Computed values

compound; space group; case; functional; calculated band gap [eV]
silver aluminum gallium oxide (Ag2AlGaO4); #164; 1/1 SL; HSE; 2.45